DFT results

r2SCAN + SOC gives monoclinic ZnC4N2H4I2 [P2_1/m, No. 11] a ratio of electrical conductivity to relaxation time at 900 K without doping of 0.00012 ×10¹⁸ per Ω m s.
DFT (r2SCAN) gives orthorhombic V2Co3Rh3 [Pmmm, No. 47] an imaginary part of the interband dielectric function at 0.5 eV of 66, an imaginary part of the interband dielectric function at 0.75 eV of 53, an imaginary part of the interband dielectric function at 1 eV of 49, an imaginary part of the interband dielectric function at 1.25 eV of 48, an imaginary part of the interband dielectric function at 1.5 eV of 52 and an imaginary part of the interband dielectric function at 2 eV of 46.